DFT results

1. Gd-Th-Fe compound Gd2ThFe9 in R3m: PET-OMat-S (machine-learned potential) unit cell volume (hexagonal axes) 554.8 Å³, number of atoms in the cell 36, volume per atom 15.41 Å³
2. Mg-Y-Cu compound MgYCu4 in F-43m: LDA unit cell volume 346.6 Å³, number of formula units Z 4